Calculated properties

r2SCAN+rVV10 predicts that LaGa₂(101̄2) (P6/mmm)/BaMg₂P₂(101̄1) (P3̄m1) has an interfacial dipole of 1.60 eV.